{"formula": "HfBaAs2O8", "sg": "C2/m", "xc": "SevenNet-0 (machine-learned potential)", "cell volume (Z = 2) [Å³]": 399.5}
{"formula": "Re2YSiC", "sg": "Cmcm", "xc": "PET-OMat-S (machine-learned potential)", "unit cell volume (Z = 4) [Å³]": 314.3}
{"formula": "CdSr2C3N6", "sg": "C2/m", "xc": "PBEsol", "cell volume (24 atoms) [Å³]": 371.7, "volume per atom [Å³]": 15.49}
{"formula": "SrCd4O5", "sg": "I4/m", "xc": "r²SCAN", "unit cell volume [Å³]": 275.4, "number of atoms in the cell": 20}
{"formula": "AlGa3In2P6", "sg": "P3m1", "xc": "GFN1-xTB (tight binding)", "cell volume [Å³]": 278.9, "number of formula units Z": 1}
{"formula": "ZrW2TaS8", "sg": "Pmm2", "xc": "PBE+D3(BJ)", "cell volume V (12 atoms) [Å³]": 224.3}
{"formula": "Zn4Lu", "sg": "I4/mmm", "xc": "BEEF-vdW", "cell volume V [Å³]": 177.8, "number of formula units Z": 2}
{"formula": "Sc2InAlO6", "sg": "R3", "xc": "MACE-MPA-0 (machine-learned potential)", "cell volume (hexagonal axes) [Å³]": 341.8, "number of formula units Z": 3}
{"formula": "Pt12PdNi6", "sg": "R-3", "xc": "r²SCAN", "volume of the unit cell (hexagonal axes) [Å³]": 800.3, "number of atoms in the cell": 57}
{"formula": "MnCu3LiTeO6", "sg": "C2", "xc": "r2SCAN+U", "volume of the conventional unit cell (Z = 2) [Å³]": 293.0}
{"formula": "titanium(III) nitride (TiN)", "xc": "PBE+SOC", "unit cell volume (8 atoms) [Å³]": 76.87, "volume per atom [Å³]": 9.608}
{"formula": "ScBN2", "sg": "P3m1", "xc": "PBE", "volume of the conventional unit cell (4 atoms) [Å³]": 41.26}
{"formula": "CuAgCs2Cl6", "sg": "I4/mmm", "xc": "SevenNet-l3i5 (machine-learned potential)", "conventional cell volume (20 atoms) [Å³]": 589.6, "volume per atom [Å³]": 29.48}
{"formula": "Ga2InScO6", "sg": "R3", "xc": "MACE-MPA-0 (machine-learned potential)", "cell volume (hexagonal axes) [Å³]": 336.2, "number of atoms in the cell": 30}
{"formula": "antifluorite dimagnesium stannide", "sg": "Fm-3m", "xc": "r2SCAN+D4", "cell volume [Å³]": 305.8, "number of formula units Z": 4}
{"formula": "AlGa3N4", "sg": "Cm", "xc": "PBEsol", "unit cell volume [Å³]": 178.5, "number of formula units Z": 2, "volume per atom [Å³]": 11.16}